When Cs₂AgFeCl₆ (caesium silver iron chloride) (Fm-3m) is calculated with DFT (r2SCAN) (remark: not the ground state), the conventional cell volume (Z = 4) is 1088 Å³.

We ran DFT (r2SCAN) on Ag3RhCl2F6 (C2/m) and found that its unit cell volume is 389.5 Å³, its number of atoms in the cell is 24 and its volume per atom is 16.23 Å³.

When Li₂SOH₂ (Pm) is calculated with MACE-MPA-0 (machine-learned potential), the unit cell volume (Z = 1) is 73.57 Å³.

We ran PET-OMat-S (machine-learned potential) on Ti₄Ni₇Ge₆ (Im-3m) and found that its cell volume V is 459.3 Å³ and its number of formula units Z is 2.

We ran rev-vdW-DF2 on ZrSe2O6 (P-3m1) and found that its volume of the conventional unit cell (Z = 1) is 144.6 Å³.

When PtIn (P6₃/mmc) is calculated with DFT-PBEsol, the volume of the unit cell is 80.12 Å³ and the number of formula units Z is 2.

When CrAsO₄ (chromic arsenate) (Cmmm) is calculated with r2SCAN+U, the conventional cell volume (Z = 2) is 114.2 Å³.

We ran DFT-PBEsol on SnSrHf₂O₆ (P4/mmm) and found that its unit cell volume is 139.2 Å³ and its number of atoms in the cell is 10.

We ran DFT (r2SCAN) on La₂CuN₂ (I4/mmm) and found that its cell volume V (10 atoms) is 173.9 Å³.

We ran DFT (r2SCAN) on In3Al2As2Sb3 (Imm2) and found that its cell volume is 601.2 Å³, its number of formula units Z is 2 and its volume per atom is 30.06 Å³.

When LuBiO4 (C2/c) is calculated with SevenNet-l3i5 (machine-learned potential), the cell volume is 312.5 Å³ and the number of atoms in the cell is 24.

We ran PET-OMAD-S (machine-learned potential) on Ge₂Si (Imm2) and found that its conventional cell volume (Z = 4) is 260.4 Å³.